Within r2SCAN, TiF4 in Fdd2 is found to have a lowest optical phonon at the zone centre (negative if imaginary) of 66.16 cm⁻¹, a mean electronic relative permittivity of 2.517 and a long-wavelength refractive index (mean over directions) of 1.586. BaMgOPo in P6$_{3}$mc, #186 (+3% equibiaxial strain in (0001), other strain components zero) was studied in PBEsol, where its lowest optical phonon at the zone centre (negative if imaginary) equals 33.79 cm⁻¹. Within r2SCAN, Tl$_{3}$BiSe$_{3}$ in R3m, #160 is found to have a lowest optical phonon at the zone centre (negative if imaginary) of 28.92 cm⁻¹. Within PBEsol, moissanite-6H (SiC) is found to have a lowest optical phonon at the zone centre (negative if imaginary) of 139.7 cm⁻¹, a mean lattice thermal conductivity at 300 K of 352.8 W/(m K), a lattice thermal conductivity across the c axis at 300 K of 399.5 W/(m K), a lattice thermal conductivity along the c axis at 300 K of 259.4 W/(m K) and a mean lattice thermal conductivity at 300 K with a single isotope of each element of 398.1 W/(m K). When it is measured, the thermal conductivity is 5 W/(cm K) (6H), the thermal conductivity is 4.9 W/(cm K) (6H, in the basal plane, 298 K) and the thermal conductivity is 273 W/(m K) (6H, single crystal, along c, 300 K, semi-insulating). CaLaSe$_{2}$ in R-3m, #166 was studied in PBEsol, where its lowest optical phonon at the zone centre (negative if imaginary) equals 130.7 cm⁻¹, its resistivity from phonons at 300 K (in the basal plane) equals 29.88 μΩ cm, its resistivity from phonons at 300 K (along c) equals 35.08 μΩ cm, its electron-phonon coupling constant λ equals 0.340 and its electrons' mean free path at 300 K equals 6.480 nm. FePt$_{3}$B$_{2}$ in Fmm2, #42 was studied in r2SCAN, where its lowest optical phonon at the zone centre (negative if imaginary) equals -117.2 cm⁻¹. Ga$_{3}$Al$_{2}$N$_{4}$P in R3m, #160 (biaxial ε$_{∥}$ = +0.5%, (10-10) plane) was studied in r2SCAN, where its lowest optical phonon at the zone centre (negative if imaginary) equals 72.25 cm⁻¹. ThCr2Si2-type LaCo$_{2}$P$_{2}$ in I4/mmm, #139 (at a pressure of 6 GPa) was studied in vdW-DF2, where its lowest optical phonon at the zone centre (negative if imaginary) equals 108.8 cm⁻¹. Within HSE06, YAg$_{2}$Zn$_{2}$ in I4/mmm, #139 is found to have a lowest optical phonon at the zone centre (negative if imaginary) of 89.04 cm⁻¹. Within PET-MAD-S 1.6 (machine-learned potential), Cu6Zn5Al in Cmmm is found to have a lowest optical phonon at the zone centre (negative if imaginary) of 18.62 cm⁻¹. ordered Hg$_{0.5}$Zn$_{0.5}$S$_{0.5}$Se$_{0.5}$ in P3m1, #156 (biaxial ε$_{∥}$ = +2%, (0001) plane) was studied in r2SCAN, where its lowest optical phonon at the zone centre (negative if imaginary) equals 32.88 cm⁻¹, its mean lattice thermal conductivity at 300 K equals 1.084 W/(m K), its lattice thermal conductivity across the c axis at 300 K equals 1.211 W/(m K), its lattice thermal conductivity along the c axis at 300 K equals 0.831 W/(m K) and its mean lattice thermal conductivity at 300 K with a single isotope of each element equals 1.089 W/(m K). ordered Mg$_{0.5}$Cd$_{0.25}$Zn$_{0.25}$Se in Amm2, #38 was studied in PBEsol, where its lowest optical phonon at the zone centre (negative if imaginary) equals 36.40 cm⁻¹, its mean electronic relative permittivity equals 5.997 and its long-wavelength refractive index (mean over directions) equals 2.449. La2W4SiGe3C2 in I4mm (+1.6% uniaxial strain along [110], other dimensions held) was studied in r2SCAN, where its lowest optical phonon at the zone centre (negative if imaginary) equals 35.28 cm⁻¹. Within HSE06, Ag$_{2}$HfP$_{2}$ in P-3m1, #164 is found to have a lowest optical phonon at the zone centre (negative if imaginary) of 65.17 cm⁻¹. PbTe3 in P4/mmm was studied in SevenNet-0 (machine-learned potential), where its lowest optical phonon at the zone centre (negative if imaginary) equals -39.47 cm⁻¹. Within r2SCAN, ordered Si$_{0.5}$Sn$_{0.5}$ in P6$_{3}$mc, #186 (-1.5% equibiaxial strain in (0001), other strain components zero) is found to have a lowest optical phonon at the zone centre (negative if imaginary) of 37.13 cm⁻¹.